{"formula": "HfMo2C2N", "sg": "P3m1", "xc": "PBEsol", "unit cell volume [Å³]": 65.48, "number of formula units Z": 1, "volume per atom [Å³]": 10.91}
{"formula": "O8 Si3 Ti1", "sg": "C2", "xc": "SevenNet-l3i5 (machine-learned potential)", "cell volume V [Å³]": 426.1, "number of formula units Z": 2}
{"formula": "Ag1 Mg1 O4 Sb1", "sg": "I-4", "xc": "r2SCAN", "volume of the conventional unit cell (Z = 2) [Å³]": 237.7}
{"formula": "Cu3 Na1 O2", "sg": "R-3m", "xc": "MACE-MPA-0 (machine-learned potential)", "unit cell volume (hexagonal axes) [Å³]": 266.1, "number of atoms in the cell": 18}
{"formula": "ordered Sn1.5Si1.5C2", "sg": "P1", "xc": "PBEsol", "unit cell volume (10 atoms) [Å³]": 160.6}
{"formula": "V3In", "sg": "Pm-3n", "xc": "PBEsol", "unit cell volume [Å³]": 118.1, "number of atoms in the cell": 8}
{"formula": "S1 Se1 Si1", "sg": "Pm", "xc": "MACE-MPA-0+D3(BJ) (machine-learned potential)", "volume of the conventional unit cell (Z = 2) [Å³]": 138.4}
{"formula": "C1 N1 Ru1 Ta1", "sg": "Amm2", "xc": "PBEsol", "unit cell volume (16 atoms) [Å³]": 165.4}
{"formula": "ordered In0.5Ga0.5N", "sg": "Pna21", "xc": "PBE", "cell volume V (16 atoms) [Å³]": 220.1}
{"formula": "rubidium hexafluoroplumbate", "sg": "P63mc", "xc": "r2SCAN", "cell volume (Z = 2) [Å³]": 325.6}
{"formula": "Mg2 N4 Si1 Sn1", "sg": "C2", "xc": "MACE-MPA-0 (machine-learned potential)", "unit cell volume [Å³]": 402.3, "number of formula units Z": 4}
{"formula": "Cu1 Mo2 Ru5", "sg": "Amm2", "xc": "HSE06", "unit-cell volume [Å³]": 216.4, "number of atoms in the cell": 16}